{"formula": "InPbBr3", "sg": "No. 11", "xc": "r2SCAN+rVV10", "frequency of the highest phonon mode [cm⁻¹]": 160, "highest LO phonon frequency at Γ [cm⁻¹]": 160, "average phonon frequency [cm⁻¹]": 69, "Debye temperature from the mean lattice vibrational frequency [K]": 132, "widest gap in the phonon density of states [cm⁻¹]": 0, "E_ZPE [meV per atom]": 12.8}
{"formula": "Li2SeO4·H2O", "sg": "No. 4", "xc": "DFT (r2SCAN)", "frequency of the highest phonon mode [cm⁻¹]": 3655, "highest LO phonon frequency at Γ [cm⁻¹]": 3654, "average phonon frequency [cm⁻¹]": 670, "Debye temperature from the mean lattice vibrational frequency [K]": 1286, "widest gap in the phonon density of states [cm⁻¹]": 1800, "E_ZPE [meV per atom]": 124.7}
{"formula": "NiCN2", "sg": "No. 194", "xc": "DFT (r2SCAN)", "frequency of the highest phonon mode [cm⁻¹]": 2174, "highest LO phonon frequency at Γ [cm⁻¹]": 2174, "average phonon frequency [cm⁻¹]": 568, "Debye temperature from the mean lattice vibrational frequency [K]": 1089, "widest gap in the phonon density of states [cm⁻¹]": 688, "E_ZPE [meV per atom]": 105.6}
{"formula": "D022 Ni3V", "xc": "DFT (r2SCAN)", "frequency of the highest phonon mode [cm⁻¹]": 298, "average phonon frequency [cm⁻¹]": 213, "Debye temperature from the mean lattice vibrational frequency [K]": 408, "widest gap in the phonon density of states [cm⁻¹]": 0, "E_ZPE [meV per atom]": 39.5, "specific isochoric heat capacity cv at T = 298 K [J g⁻¹ K⁻¹]": 0.401}
{"formula": "SmAsSe", "sg": "No. 129", "xc": "DFT (r2SCAN)", "remark": "has imaginary modes; may be too low, without LO-TO splitting", "frequency of the highest phonon mode [cm⁻¹]": 193}
{"formula": "WYN3", "sg": "No. 63", "xc": "DFT (r2SCAN)", "frequency of the highest phonon mode [cm⁻¹]": 983, "highest LO phonon frequency at Γ [cm⁻¹]": 981, "average phonon frequency [cm⁻¹]": 393, "Debye temperature from the mean lattice vibrational frequency [K]": 754, "widest gap in the phonon density of states [cm⁻¹]": 21, "E_ZPE [meV per atom]": 73.1}
{"formula": "MgBiIO6", "sg": "No. 149", "xc": "DFT (r2SCAN)", "frequency of the highest phonon mode [cm⁻¹]": 746, "highest LO phonon frequency at Γ [cm⁻¹]": 741, "average phonon frequency [cm⁻¹]": 371, "Debye temperature from the mean lattice vibrational frequency [K]": 712, "E_ZPE [meV per atom]": 69.0}
{"formula": "CuLa2CsTeS3", "sg": "No. 63", "xc": "r2SCAN+rVV10", "frequency of the highest phonon mode [cm⁻¹]": 336, "highest LO phonon frequency at Γ [cm⁻¹]": 336, "average phonon frequency [cm⁻¹]": 141, "Debye temperature from the mean lattice vibrational frequency [K]": 270, "widest gap in the phonon density of states [cm⁻¹]": 9, "E_ZPE [meV per atom]": 26.2}
{"formula": "SrCu2SiS4", "sg": "I-42m", "xc": "DFT (r2SCAN)", "frequency of the highest phonon mode [cm⁻¹]": 552, "highest LO phonon frequency at Γ [cm⁻¹]": 552, "average phonon frequency [cm⁻¹]": 211, "Debye temperature from the mean lattice vibrational frequency [K]": 405, "widest gap in the phonon density of states [cm⁻¹]": 106, "E_ZPE [meV per atom]": 39.3}
{"formula": "Th3P4-type Th3Sb4", "xc": "r2SCAN+rVV10", "remark": "may be too low, without LO-TO splitting", "frequency of the highest phonon mode [cm⁻¹]": 150}
{"formula": "CdNa2TeS", "sg": "No. 156", "xc": "r2SCAN+rVV10", "frequency of the highest phonon mode [cm⁻¹]": 291, "highest LO phonon frequency at Γ [cm⁻¹]": 291, "average phonon frequency [cm⁻¹]": 140, "Debye temperature from the mean lattice vibrational frequency [K]": 269, "widest gap in the phonon density of states [cm⁻¹]": 6, "E_ZPE [meV per atom]": 26.1}
{"formula": "Zn(OH)F", "sg": "Pnma", "xc": "DFT (r2SCAN)", "frequency of the highest phonon mode [cm⁻¹]": 3719, "highest LO phonon frequency at Γ [cm⁻¹]": 3719, "average phonon frequency [cm⁻¹]": 639, "Debye temperature from the mean lattice vibrational frequency [K]": 1226, "widest gap in the phonon density of states [cm⁻¹]": 2751, "E_ZPE [meV per atom]": 118.8}
{"formula": "In2MnBiS6", "sg": "No. 2", "xc": "DFT (r2SCAN)", "remark": "may be too low, without LO-TO splitting", "frequency of the highest phonon mode [cm⁻¹]": 350}
{"formula": "Ba2NH", "sg": "R-3m", "xc": "DFT (r2SCAN)", "frequency of the highest phonon mode [cm⁻¹]": 802, "highest LO phonon frequency at Γ [cm⁻¹]": 800, "average phonon frequency [cm⁻¹]": 241, "Debye temperature from the mean lattice vibrational frequency [K]": 463, "widest gap in the phonon density of states [cm⁻¹]": 36, "E_ZPE [meV per atom]": 44.9}